Calculated properties

With PBE+U, we obtain for Sr2B2CrO7 (space group P-421m) a cell volume (24 atoms) of 289.7 Å³.

With MACE-MPA-0 (a learned potential that was trained on PBE), at its own relaxed structure and not DFT's, we obtain for rock-salt LiCl (space group Fm-3m) a unit-cell volume (Z = 4) of 139.3 Å³ and a volume per atom of 17.41 Å³.

With PBEsol, we obtain for TiMoN (space group Imma) a unit cell volume of 141.5 Å³ and a number of formula units Z of 4.

Calculations on CaLaSn (space group I4/mmm) with r²SCAN yield a unit cell volume of 400.9 Å³, a number of formula units Z of 4 and a volume per atom of 33.41 Å³.

With r2SCAN+SOC, we obtain for BaZnSnSi2 (space group I-4m2) a unit-cell volume (Z = 2) of 235.3 Å³.

With r²SCAN, we obtain for InAsS2 (space group R-3m) a cell volume (hexagonal axes, 12 atoms) of 281.2 Å³.

Calculations on half-Heusler HfPdSn with PET-OMATPES (a learned potential that was trained on r2SCAN), at its own relaxed structure and not DFT's yield a cell volume of 252.2 Å³ and a number of formula units Z of 4.

Calculations on Sc5Si6 (space group Cmmm) with r²SCAN yield a volume of the unit cell of 390.7 Å³ and a number of formula units Z of 2.

With r²SCAN, we obtain for CaAuF5 (space group P-1) a conventional cell volume of 118.7 Å³ and a number of atoms in the cell of 7.

Calculations on MgPtCuTl (space group F-43m) with PBEsol+SOC yield a conventional cell volume (Z = 4) of 264.3 Å³.

With PET-MAD-S 1.6 (machine-learned potential), we obtain for niobium subcarbide (space group P-3m1) a conventional cell volume (Z = 1) of 42.54 Å³ and a volume per atom of 14.18 Å³.

With r2SCAN+rVV10, we obtain for YSb3Se6 (space group P21/m) a unit cell volume (Z = 2) of 571.0 Å³ and a volume per atom of 28.55 Å³.

Calculations on spinel ZIS with MACE-MPA-0 (machine-learned potential) yield a cell volume V (56 atoms) of 1232 Å³.

With PBEsol, we obtain for indium monoxide (space group I4/mmm) a unit cell volume (8 atoms) of 145.4 Å³.

Calculations on HfTiSi4 (space group F222) with PET-OMat-S (machine-learned potential) yield a cell volume (24 atoms) of 366.5 Å³.

With SevenNet-l3i5 (machine-learned potential), we obtain for Zr6FeCd5 (space group Immm) a volume of the conventional unit cell of 510.8 Å³ and a number of formula units Z of 2.

Calculations on Heusler TmAu2In (space group Fm-3m) with MACE-MPA-0 (machine-learned potential) yield a cell volume of 336.0 Å³ and a number of atoms in the cell of 16.

With PBEsol, we obtain for WTi3N4 (space group Cmm2) a unit cell volume of 153.3 Å³, a number of atoms in the cell of 16 and a volume per atom of 9.578 Å³.

Calculations on SnSiO3 (space group Pm-3m) with PBE yield a volume of the conventional unit cell of 51.10 Å³ and a number of atoms in the cell of 5.

Calculations on zinc-blende GaSb (space group F-43m) with PBEsol yield a unit cell volume (8 atoms) of 228.5 Å³.

Calculations on Zn3PdGa2Al3 (space group P-62m) with optB88-vdW yield a unit cell volume (9 atoms) of 152.3 Å³.

With HSE06, we obtain for Pd4Au4Ge (space group I4/mmm) a unit-cell volume of 293.2 Å³, a number of atoms in the cell of 18 and a volume per atom of 16.29 Å³.

With AM05, we obtain for chalcopyrite silver aluminium sulfide (space group I-42d) a cell volume of 333.4 Å³ and a number of atoms in the cell of 16.

Calculations on Nb2Fe3Co (space group P63/mmc) with r²SCAN yield a unit cell volume (Z = 2) of 163.1 Å³.